First-principles data

r2SCAN+U run on CaWF5 (space group C2/c) finished: Weiss temperature θW = -7.8 K